Q: What does HSE06 + spin-orbit coupling give for MgTiRhAl (F-43m)?
A: The ratio of electrical conductivity to relaxation time at 600 K without doping is 0.00060 ×10¹⁸ per Ω m s and the ratio of electrical conductivity to relaxation time at 900 K without doping is 0.039 ×10¹⁸ per Ω m s.

Task: estimate the r2SCAN + spin-orbit coupling result for half-Heusler NbIrGe (remark: The undoped crystal's own electrons and holes change the coefficient by 10 μV/K or more up to 10¹⁹ per cm³ at 900 K, and the second set's often at heavier doping and lower temperature too. Those values hang on the gap, and on giving electrons and holes the same relaxation time. HSE06 gives these bands a gap of 1.27 eV).
Answer: ratio of electrical conductivity to relaxation time at 600 K without doping 0.0048 ×10¹⁸ per Ω m s and ratio of electrical conductivity to relaxation time at 900 K without doping 0.13 ×10¹⁸ per Ω m s